NiIn<sub>3</sub>AuAg (I4/mmm, no. 139) | r2SCAN | unit cell volume (24 atoms) 456.8 Å³
Na5Li3O4 (P-43m) | PBEsol | unit cell volume 146.3 Å³ | number of formula units Z 1
BiCdO<sub>2</sub>I (Amm2, no. 38) | HSE06+D3 | unit cell volume (Z = 2) 208.1 Å³
In<sub>2</sub>GaAl<sub>2</sub>B<sub>3</sub>P<sub>8</sub> (P222, no. 16) | PBEsol | unit cell volume 283.6 Å³ | number of atoms in the cell 16